DFT results

According to GGA-PBEsol, B2 NiAl has a unit cell volume of 23.45 Å³ and a number of formula units Z of 1.
According to rVV10, orthorhombic C4H9NO3 (space group P2_12_12_1) has a unit cell volume (68 atoms) of 527.3 Å³.
At the r²SCAN level, SrLaNiRuO6 (space group Pc) shows a unit cell volume (Z = 2) of 241.8 Å³.
At the HSE06+D3 level, HfSnS2Se2 (space group P-3m1) shows a unit cell volume of 295.4 Å³ and a number of atoms in the cell of 12.